Calculated properties

Within DFT (r2SCAN), hexagonal NaMo3S3 (space group No. 176) is found to have a number of electrons in occupied 4d states per Mo atom of 5.1, a normalized first moment of the occupied Mo 4d projected density of states about EF of -3.43 eV, a number of electrons in occupied 3p states per S atom of 4.6 and a normalized first moment of the occupied S 3p projected density of states about EF of -4.51 eV.